Cd₄PdZnPt₆Y₄ (No. 8) by r²SCAN => volume of the conventional unit cell (Z = 2) 642.1 Å³
NaKCl₂ (No. 123) by r²SCAN+rVV10 => unit cell volume 106.3 Å³, number of formula units Z 1
iridium (No. 166) by r²SCAN => volume of the conventional unit cell (hexagonal axes) 128.2 Å³, number of atoms in the cell 9
Nb2W2As3P5 (Cm) by PBEsol => unit cell volume 380.4 Å³, number of formula units Z 2
TaAl5 (Cm) by GAM => conventional cell volume (12 atoms) 188.5 Å³
CdCa₂C₃N₆ (No. 12) by AM05 => unit cell volume 338.5 Å³, number of formula units Z 2
CdZn2Se3 (P31m) by r²SCAN => unit-cell volume 296.0 Å³, number of atoms in the cell 12
AlNiTlBr₆ (No. 2) by r²SCAN => conventional cell volume (Z = 2) 588.1 Å³